1. InNb3N (Cmcm): PBEsol volume of the unit cell 313.8 Å³, number of atoms in the cell 20
2. Cu3BeTe4 (P-43m): AM05 cell volume V 190.7 Å³, number of atoms in the cell 8
3. HgBe2Zr2 (P4/mbm): r2SCAN volume of the conventional unit cell 162.6 Å³, number of atoms in the cell 10
4. WP (I41md): r2SCAN unit cell volume 115.8 Å³, number of atoms in the cell 8, volume per atom 14.48 Å³
5. Sn3InLu2O6 (C2/m): N12 cell volume 389.8 Å³, number of atoms in the cell 24
6. B20 RuGe (P213): HSE06 unit-cell volume 112.5 Å³, number of formula units Z 4
7. Sn4Cu3Ag9 (Pm): SevenNet-0 (machine-learned potential) volume of the unit cell 291.7 Å³, number of formula units Z 1
8. Ag4Cu4Ge (I4/mmm): PBEsol cell volume V 258.8 Å³, number of atoms in the cell 18
9. ZnMgSr2N (P4/mmm): HSE06 conventional cell volume (5 atoms) 121.4 Å³, volume per atom 24.27 Å³
10. ordered Hf0.5Zr0.5O2 (Pmmn): PBEsol unit cell volume (12 atoms) 131.9 Å³, volume per atom 10.99 Å³
11. NiRuSi4 (C2/m): PBEsol conventional cell volume (24 atoms) 326.9 Å³
12. CsRb2KI4 (Cmmm): WC volume of the conventional unit cell (16 atoms) 787.1 Å³